DFT results

| formula | symmetry | theory | result |
|---|---|---|---|
| trigonal RbPbTmBr$_6$ | P312 | r2SCAN+rVV10 | hole eff. mass (ab plane) 6.3 m0; hole eff. mass (c direction) 6.7 m0 |
| orthorhombic KCu$_2$TaS$_4$ | Ama2 | r²SCAN | effective hole mass parallel to a 0.74 m0; hole eff. mass (c direction) 4.1 m0; hole mass along the b-axis 6.7 m0 |
| triclinic C$_{22}$H$_{30}$MgN$_4$O$_{12}$ | P-1 | r2SCAN+rVV10 | hole effective mass m$_h$* at 3° from [001] 3.2 m0; hole effective mass at 25° from [110] 42 m0 |
| monoclinic KLiPbF$_4$ | P2$_1$/m | r²SCAN | hole mass along the b-axis 5.0 m0; valence-band hole effective mass at an angle of 5° to the reciprocal axis a* 9.0 m0; hole effective mass m$_h$* at 5° from [001] 33 m0 |
| monoclinic BaRuO$_4$Br | C2/m | r²SCAN | hole eff. mass (c direction) 1.2 m0; hole mass along the b-axis 47 m0 |
| Sr3CaRu2O9 | P21/c | r²SCAN | hole mass along the b-axis 3.7 m0; hole eff. mass (c direction) 3.8 m0; effective hole mass parallel to a 17 m0 |
| C6H2K2N2O4 | Pnma | r2SCAN+rVV10 | hole mass along the b-axis 3.7 m0; hole eff. mass (c direction) 14 m0; effective hole mass parallel to a 40 m0 |
| rhombohedral MnPtF$_6$ | R-3 | r2SCAN+U | hole eff. mass (ab plane) 36 m0; hole eff. mass (c direction) 34 m0 |
| triclinic KMn$_5$S$_8$ | P-1 | r²SCAN | valence-band hole effective mass at an angle of 23° to the reciprocal axis a* 1.1 m0; hole effective mass at 4° from [10−1] 2.2 m0; hole effective mass at 11° from the b axis 4.8 m0 |
| SrIBr | C2/m | r2SCAN+rVV10 | valence-band hole effective mass at an angle of 14° to the reciprocal axis a* 0.70 m0; hole effective mass m$_h$* at 14° from [001] 2.5 m0; hole mass along the b-axis 2.9 m0 |
| monoclinic Te$_2$O$_5$ | P2$_1$ | r²SCAN | hole mass along the b-axis 2.2 m0; hole effective mass m$_h$* at 36° from [001] 4.5 m0; valence-band hole effective mass at an angle of 36° to the reciprocal axis a* 8.7 m0 |
| trigonal NaTl$_3$(SeO$_3$)$_2$ | P-3m1 | r²SCAN | hole eff. mass (ab plane) 4.8 m0; hole eff. mass (c direction) 0.87 m0 |